Simulation summary

potassium triborate in P21/c, #14 by rev-vdW-DF2 → ΔHf -2.52 eV atom⁻¹ [experiment: K2B6O10 (phase not stated): formation enthalpy -1107.4 kcal/mol (polycrystal, 298 K, solution calorimetry)]